First-principles data

## V2TeSe6 (P-31m)
PBEsol+SOC results
net magnetic moment μ: 0.23 μ_B/atom

## SrRh2P2 (I4/mmm)
r2SCAN results
main component V_zz of the EFG tensor at P: -2.26 ×10²¹ V/m²
EFG asymmetry (P): 0.00